When Sr2MnNbO6 in I4/m is calculated with r2SCAN+U, the occupation n_3d per Mn atom is 4.9, the centre of gravity of the occupied Mn 3d states with respect to the top of the valence band is -4.40 eV, the occupation n_4d per Nb atom is 2.6, the centre of gravity of the occupied Nb 4d states with respect to the top of the valence band is -5.25 eV, the occupation n_2p per O atom is 5.1 and the centre of gravity of the occupied O 2p states with respect to the top of the valence band is -3.74 eV.
When Ba₂BiNbO₆ in R3̄ is calculated with DFT (r2SCAN), the occupation n_4d per Nb atom is 2.6, the centre of gravity of the occupied Nb 4d states with respect to the top of the valence band is -4.42 eV, the occupation n_2p per O atom is 5.1 and the centre of gravity of the occupied O 2p states with respect to the top of the valence band is -2.95 eV.
We ran r2SCAN+rVV10 on Ba3Sr3As2P4 in P-62m and found that its occupation n_5p per Ba atom is 6.0, its centre of gravity of the occupied Ba 5p states with respect to the top of the valence band is -13.25 eV, its occupation n_4s per As atom is 1.8, its centre of gravity of the occupied As 4s states with respect to the top of the valence band is -9.84 eV, its occupation n_4p per As atom is 4.5 and its centre of gravity of the occupied As 4p states with respect to the top of the valence band is -1.82 eV.
When VAl₁₃ in C2/m is calculated with DFT (r2SCAN), the occupation n_3d per V atom is 4.3, the occupied V 3d band center relative to the Fermi level is -1.89 eV, the occupation n_3p per Al atom is 2.1 and the occupied Al 3p band center relative to the Fermi level is -4.34 eV.
When LaYZn₂Ge₂ in P6₃/mmc is calculated with DFT (r2SCAN), the occupation n_3d per Zn atom is 9.9, the occupied Zn 3d band center relative to the Fermi level is -7.68 eV, the occupation n_4s per Ge atom is 1.5, the occupied Ge 4s band center relative to the Fermi level is -8.97 eV, the occupation n_4p per Ge atom is 3.6 and the occupied Ge 4p band center relative to the Fermi level is -2.64 eV.
We ran DFT (r2SCAN) on CaNbIr in P4/nmm and found that its occupation n_4d per Nb atom is 4.4, its occupied Nb 4d band center relative to the Fermi level is -2.74 eV, its occupation n_5d per Ir atom is 8.0 and its occupied Ir 5d band center relative to the Fermi level is -3.30 eV.
When Y₂ScPd₅Al₂ in P4/mbm is calculated with DFT (r2SCAN), the occupation n_4d per Y atom is 2.0, the occupied Y 4d band center relative to the Fermi level is -2.59 eV, the occupation n_3d per Sc atom is 1.6, the occupied Sc 3d band center relative to the Fermi level is -2.03 eV, the occupation n_4d per Pd atom is 9.3 and the occupied Pd 4d band center relative to the Fermi level is -3.57 eV.
We ran DFT (r2SCAN) on SrPd₂Cu₃ in P6/mmm and found that its occupation n_4d per Pd atom is 9.6, its occupied Pd 4d band center relative to the Fermi level is -2.73 eV, its occupation n_3d per Cu atom is 9.8 and its occupied Cu 3d band center relative to the Fermi level is -2.56 eV.
We ran r2SCAN+rVV10 on Sr₃Bi₂O in Cmcm and found that its occupation n_6s per Bi atom is 1.9, its occupied Bi 6s band center relative to the Fermi level is -10.25 eV, its occupation n_6p per Bi atom is 4.3, its occupied Bi 6p band center relative to the Fermi level is -1.63 eV, its occupation n_2p per O atom is 5.4 and its occupied O 2p band center relative to the Fermi level is -3.16 eV.
We ran DFT (r2SCAN) on Ca₂Zn₄GaAl₃ in P4̄m2 and found that its occupation n_3p per Al atom is 3.1 and its occupied Al 3p band center relative to the Fermi level is -2.55 eV.
We ran DFT (r2SCAN) on CaLaSn₆ in P4/mmm and found that its occupation n_5p per Sn atom is 2.6 and its occupied Sn 5p band center relative to the Fermi level is -2.88 eV.
We ran DFT (r2SCAN) on RbSeO₂F in P2₁/m and found that its occupation n_2p per F atom is 5.6 and its centre of gravity of the occupied F 2p states with respect to the top of the valence band is -3.59 eV.